Calculations on MgNb₆O₁₆ [Cm, No. 8] with r²SCAN yield a volume of 11.9 Å3/atom. With r²SCAN, we obtain for strontium tantalum oxynitride (SrTaO₂N) [Ima2, No. 46] a volume of 13.1 Å3/atom. Calculations on N incorporated on the Se sublattice in Cd₂ZnSe₃ [Imm2, No. 44] (site 2b at 0 0.5 0.72, in the growth that favours it most) with r2SCAN+rVV10 with HSE06 band edges (remark: further charges may be stable) yield a formation energy (E_F = E_g/2) of 2.51 eV. With r²SCAN, we obtain for Cr2CAs [P63/mmc] a real part of the dielectric function at 633 nm of 4.1 and an ε″(633 nm) of 28. Calculations on a Sr vacancy defect in cubic double perovskite strontium aluminum niobate with r2SCAN with HSE06 band edges (remark: further charges may be stable) yield an unpaired electron count at charge +2 of 0.00, an unpaired electron count at charge -1 of 1 and an unpaired electron count at charge -2 of 0.00. With PBEsol+U, we obtain for the (101) SrZn₂P₂ surface [I4/mmm, No. 139] (11.2 Å film) (remark: doubtful: it includes the strain energy of another functional's geometry) a surface energy per unit area of 0.72 J/m2. Calculations on a neutral Na vacancy defect in beta2-Na₂UF₆ (27-atom cell) with PBEsol+SOC (remark: doubtful: the moment doesn't fit the electron count, so bands are partly filled on this k-mesh) yield a total spin magnetic moment of the cell of 3.847 μ_B, a largest local magnetic moment (spin contribution) of 1.270 μ_B and a maximum absolute local orbital moment of 2.173 μ_B. Calculations on CuAu-type NbIr with r²SCAN yield a maximum ρλ over the transport axes of 6.23 ×10⁻¹⁶ Ω m².